Simulation summary

formula  symmetry  functional  result
Fr₂AgGaF₆  Fm3̄m  DFT-PBEsol  unit-cell volume (40 atoms) 694.4 Å³
C₈H₁₀N₄NiO₆  P2₁/c  r²SCAN+rVV10  cell volume V (58 atoms) 506.3 Å³; volume per atom 8.730 Å³